DFT results

[r2SCAN+rVV10] NiZnGa (space group I4/mmm): total magnetic moment per formula unit = 0.00 μB
[LDA] BeMn3Se4 (space group Cm): net magnetic moment = 0.00 μB per formula unit